When Rh$_2$CrGa intermetallic (Fm$\bar{3}$m) is calculated with DFT-r2SCAN, the magnetic moment is 0.00 μB/atom.
We ran r2SCAN with HSE06 band edges on pyrochlore La$_2$Hf$_2$O$_7$ (Fd$\bar{3}$m) and found that its p type limit above valence band is 1.15 eV and its n type limit below conduction band is 0.77 eV.